First-principles data

compound	symmetry	theory	result
Ruddlesden-Popper ZrBa2O4	I4/mmm	LDA	unit cell volume (14 atoms) 226.9 Å³; volume per atom 16.21 Å³
LiO2I	Cmcm	r²SCAN+D3(BJ)	unit-cell volume (16 atoms) 252.2 Å³; volume per atom 15.76 Å³
BeCrB4	F-43m	PBE	unit cell volume (24 atoms) 158.6 Å³; volume per atom 6.610 Å³
TiMnO4	P21/m	r²SCAN+U	unit cell volume 128.9 Å³; number of atoms in the cell 12
IrTa	Cmcm	rSCAN	unit cell volume 131.6 Å³; number of formula units Z 4
rock-salt caesium fluoride	-	PET-MAD-S 1.6 (machine-learned potential)	unit cell volume (8 atoms) 217.9 Å³; volume per atom 27.24 Å³
FeLiF4	P-1	r²SCAN+U	volume of the conventional unit cell (Z = 3) 199.8 Å³
Sn2SrO5	Cmcm	HSE06	cell volume (Z = 4) 447.0 Å³; volume per atom 13.97 Å³